First-principles data

1. CaScAu2Si2 (space group P-6m2): r2SCAN G-modulus 54.4 GPa, modulus of elasticity 135 GPa, lateral contraction ratio ν 0.25, mass per unit volume 7.69 g/cm³, bulk modulus 80.4 GPa, elastic anisotropy index Aᵁ 0.57
2. W2Mo2CH2 (space group Pbam): r2SCAN G-modulus 185 GPa, modulus of elasticity 463 GPa
3. C6H6As2Cl4N2 (space group P-1, no. 2): r²SCAN+rVV10 G-modulus 5.2 GPa, modulus of elasticity 13.5 GPa, lateral contraction ratio ν 0.29, mass per unit volume 2.28 g/cm³, bulk modulus 10.4 GPa, elastic anisotropy index Aᵁ 2.6
4. Sc3VNi12 (space group P4/mmm, no. 123): r2SCAN G-modulus 87.3 GPa, modulus of elasticity 225 GPa, lateral contraction ratio ν 0.29, mass per unit volume 7.72 g/cm³, bulk modulus 177 GPa, elastic anisotropy index Aᵁ 0.45
5. Cu3AsTe4 (space group Pmn21, no. 31): r2SCAN G-modulus 22 GPa, modulus of elasticity 58 GPa
6. Y4GeN3 (space group P63/mmc, no. 194): r2SCAN G-modulus 91.1 GPa, modulus of elasticity 223 GPa, lateral contraction ratio ν 0.22, mass per unit volume 5.78 g/cm³, bulk modulus 133 GPa, elastic anisotropy index Aᵁ 0.00
7. Sc3ZnIn2 (space group P4/mmm, no. 123): r2SCAN G-modulus 39.7 GPa, modulus of elasticity 101 GPa, lateral contraction ratio ν 0.28, mass per unit volume 5.67 g/cm³, bulk modulus 75.7 GPa, elastic anisotropy index Aᵁ 2.8
8. NaInCl4 (space group Pbcn): r²SCAN+rVV10 G-modulus 10 GPa, modulus of elasticity 27 GPa